Compound  Symmetry  Theory  Result
HgCd$_{2}$S$_{2}$Se  No. 1  LDA  conventional cell volume (12 atoms) 249.1 Å³; volume per atom 20.75 Å³
cobalt nickel silicide Co$_{3}$NiSi$_{8}$  No. 221  r2SCAN  conventional cell volume (Z = 1) 150.8 Å³; volume per atom 12.57 Å³
Ba2MgB2O6  R-3m  vdW-DF-cx  conventional cell volume (hexagonal axes) 408.6 Å³; number of atoms in the cell 33; volume per atom 12.38 Å³
GaAl$_{4}$N$_{3}$O$_{3}$  No. 25  LDA  conventional cell volume (11 atoms) 124.5 Å³
La$_{8}$Sb$_{3}$As$_{2}$S$_{3}$  No. 12  PBEsol  conventional cell volume 929.7 Å³; number of formula units Z 2
Cu2Al2O5  Pna21  r2SCAN+U  conventional cell volume 334.8 Å³; number of atoms in the cell 36; volume per atom 9.300 Å³
Cd4SSeTe2  Fmm2, No. 42  Stillinger-Weber (force field)  conventional cell volume 957.8 Å³; number of formula units Z 4; volume per atom 29.93 Å³
tin telluride Sn$_{2}$Te$_{3}$  No. 166  r2SCAN  conventional cell volume (hexagonal axes) 491.8 Å³; number of formula units Z 3